Simulation summary

Task: estimate the HSE06 with spin-orbit coupling where it matters, at 300 K result for monoclinic Ag₄In₄TeO₃₂Se₇ [Cm] (carriers: electrons).
Answer: density-of-states mass of the electrons in HSE06 0.43 mₑ